Calculated properties

rhombohedral Cd1 Ge4 S1 Si4 (space group R3m), temperature: 300
functional: r2SCAN
largest principal value of the r2SCAN BTE lattice thermal conductivity tensor at 300 K: 23.11 W/(m K)
r2SCAN-BTE orientationally averaged lattice thermal conductivity at 300 K in the isotopically pure limit: 21.10 W/(m K)
r2SCAN BTE 4ph share of heat-carrying phonon scattering at T = 300 K: 12.3 %
mean free path above which phonons carry half of the heat at 300 K (Boltzmann transport, r²SCAN): 72.5 nm
phononic thermal conductivity κph parallel to the crystallographic a axis at 300 K from the BTE at the r2SCAN level: 23.11 W/(m K)
BTE-calculated b-direction phonon thermal conductivity κph at 300 K in r2SCAN: 23.11 W/(m K)

tetragonal Ge3 Ta5 (space group I4/mcm)
functional: r2SCAN
αV/3 at 300 K: 7.6 ppm/K
mean CLTE, 300 K to 1000 K: 7.9 ppm/K
full-QHA average linear expansion coefficient α at 300 K: 7.9 ppm/K
average Gruneisen parameter at 300 K: 1.95
thermal pressure coefficient at 300 K: 4.7 MPa/K
ΔVZP/V_static: 0.26 % of volume

IrSi on a Si (111) substrate
functional: r2SCAN
specific interfacial energy: 0.86 J/m2

monoclinic Cu1 Mg1 Te3 Y1 (space group P21/m)
functional: r2SCAN+rVV10
energy above the ground-state hull: 28 meV per atom
atomization energy per atom: 4.00 eV/atom
mass density: 5.85 g/cm³
formation energy per atom including spin-orbit coupling: -1.025 eV/atom

rhombohedral As2 In5 P1 Sb2 (space group R3m)
functional: r2SCAN
remark: metallic, and in good metals electrons carry most of the heat; the lattice part leaves out scattering by electrons, so may be too high
lowest optical-branch frequency at the BZ center (negative for an imaginary mode): 27.54 cm⁻¹
directionally averaged lattice thermal conductivity κL at 300 K: 10.46 W/(m K)
κL perpendicular to c at 300 K: 11.32 W/(m K)
isotopically pure lattice thermal conductivity κ_pure at 300 K, averaged over x, y and z: 10.50 W/(m K)

triclinic F7 H1 I1 Rb1 (space group P-1)
functional: r2SCAN
main component Vzz of the EFG tensor at Rb: 2.12 ×10²¹ V/m²
rubidium electric field gradient (EFG) asymmetry parameter: 0.73
magnitude of the Rb quadrupole coupling constant: 6.85 MHz
highest pure quadrupole resonance frequency of rubidium: 3.72 MHz
main component Vzz of the EFG tensor at H: 1.99 ×10²¹ V/m²
hydrogen electric field gradient (EFG) asymmetry parameter: 0.02

monoclinic Mn1 Nb1 O6 Sr2 (space group C2/m)
functional: r2SCAN+U
magnitude of the Mn quadrupole coupling constant: 31.3 MHz
highest pure quadrupole resonance frequency of manganese: 9.39 MHz
main component Vzz of the EFG tensor at Nb: -7.94 ×10²¹ V/m²
niobium electric field gradient (EFG) asymmetry parameter: 0.02
magnitude of the Nb quadrupole coupling constant: 61.5 MHz
highest pure quadrupole resonance frequency of niobium: 10.2 MHz

rhombohedral P1 Sb1 Ti2 (space group R3m)
functional: r2SCAN
ε1 at 633 nm: 3.4
imaginary part of the dielectric function at 633 nm: 18

trigonal Ba3 S2 Te1 (space group P-3m1)
functional: r2SCAN + SOC
intrinsic a-axis thermopower at 900 K: -500 uV/K
thermopower S (undoped, c direction, 900 K): -1054 uV/K

AgPdSe2 (space group R3m)
functional: r2SCAN
interband contribution to ε2 at 0.5 eV: 40
interband contribution to ε2 at 0.75 eV: 36
interband contribution to ε2 at 1 eV: 24
interband contribution to ε2 at 1.25 eV: 15
interband contribution to ε2 at 1.5 eV: 12
interband contribution to ε2 at 2 eV: 13

tetragonal Ag2 Al1 Ga1 S4 (space group I-4)
functional: r2SCAN
k²_max (thickness-shear mode): 5.7 %
largest thin-film piezoelectric coefficient e31,f: 0.36 C m⁻²
energy-harvesting figure of merit FOM_max: 1.8 GPa

orthorhombic Au3 Ga2 Zn1 (space group Pmmn)
functional: r2SCAN
DOS(EF): 0.20 per eV per atom

tetragonal Ag2 Ba1 Ge1 Sn1 (space group I4mm)
functional: r2SCAN
mean imaginary part of the interband dielectric function from 800 to 2500 nm: 11

TaCoRu (space group P63/mmc)
functional: r2SCAN
spectral position of the reflectivity minimum: 420 nm
reflectance at the dip minimum: 53 %

cubic CaS (100)/cubic SiGe (110) stack, coincidence cell 2
functional: r2SCAN+rVV10 with HSE06 band edges
hole barrier from the film into the substrate: -2.47 eV
electron barrier from the substrate into the film: -0.0812 eV

Sc3P (space group Pnma)
functional: r2SCAN
phonon cutoff frequency: 334 cm⁻¹
phonon band centre: 203 cm⁻¹
Debye temp. (from avg. phonon frequency): 390 K
widest phononic band gap: 25 cm⁻¹
zero-point energy correction: 37.8 meV per atom
cV(298 K): 0.552 J g⁻¹ K⁻¹